DFT results

LiSnAs in #166 was studied in rev-vdW-DF2, where its conventional cell volume (hexagonal axes, 18 atoms) equals 420.6 Å³.

K3SrGa in #164 was studied in r²SCAN, where its unit-cell volume equals 561.5 Å³ and its number of formula units Z equals 2.

NbO2 in #12 was studied in r²SCAN, where its conventional cell volume (24 atoms) equals 324.8 Å³.

Within r2SCAN+D3, SbF3 in #11 is found to have a cell volume V of 124.7 Å³ and a number of formula units Z of 2.

Pb3BiTe5 in P3m1 was studied in r²SCAN, where its unit-cell volume equals 317.9 Å³ and its number of formula units Z equals 1.

Within PET-OMat-S (machine-learned potential), PtNiGe in #129 is found to have a volume of the conventional unit cell of 83.51 Å³ and a number of formula units Z of 2.

Within LDA, Mo in Im-3m is found to have a unit cell volume of 30.00 Å³ and a number of atoms in the cell of 2.

Within PBEsol, La4Ir3Zn in #25 is found to have a unit cell volume (8 atoms) of 190.0 Å³ and a volume per atom of 23.75 Å³.